DFT results

crystal	symmetry	system	theory	remark	result
full-Heusler ScCo₂Ge	-	-	r²SCAN	-	CIELAB lightness L* 75; CIE 1976 a* coordinate -3; CIELAB yellow-blue coordinate b* 3; chroma (C*ab) 4
MnRuPdGa	F-43m	-	r²SCAN	-	orbital-resolved DOS at EF for Mn 3d (eV⁻¹ per Mn atom) 0.34; orbital-resolved DOS at EF for Ru 4d (eV⁻¹ per Ru atom) 1.22; orbital-resolved DOS at EF for Pd 4d (eV⁻¹ per Pd atom) 0.33; orbital-resolved DOS at EF for Ga 4s (eV⁻¹ per Ga atom) 0.027; orbital-resolved DOS at EF for Ga 4p (eV⁻¹ per Ga atom) 0.14
Ba₂MgAs₂	Cmc2₁	holes	HSE06 with spin–orbit coupling	-	S (300 K, doping 1e+18 cm⁻³) 439 uV/K; S (300 K, doping 1e+19 cm⁻³) 249 uV/K; S (300 K, doping 1e+20 cm⁻³) 109 uV/K; S (300 K, doping 1e+21 cm⁻³) 35 uV/K
glassy Si₂₇.₅Na₁₁.₈O₆₀.₈	-	-	r2SCAN+rVV10	a learned potential made the glass	material density 2.32 g/cc
Zr₂(PO₂F₂)₂(PO₃F)(PO₄)F	P2₁/m	-	r2SCAN+rVV10	-	D_calc 2.70 g/cc; energy relative to competing phases 29 meV atom⁻¹; cohesive energy per atom 5.71 eV/atom
C16H9NO2S	P-1	-	r2SCAN+rVV10	-	mean Bader basin volume V_Bader of C 10.0 Å3; mean Bader basin volume V_Bader of H 6.7 Å3; mean Bader basin volume V_Bader of O 15.6 Å3; mean Bader basin volume V_Bader of N 14.3 Å3; mean Bader basin volume V_Bader of S 26.5 Å3
In4AlAs2Bi3	Imm2	-	r2SCAN+rVV10+SOC	doubtful: it includes the strain energy of another functional's geometry	formation energy -0.12 eV/atom
AgMn₂Se₄	P2/m	-	r²SCAN	-	distance between the nearest manganese and selenium atoms 2.53 Å; distance between the nearest silver and selenium atoms 2.75 Å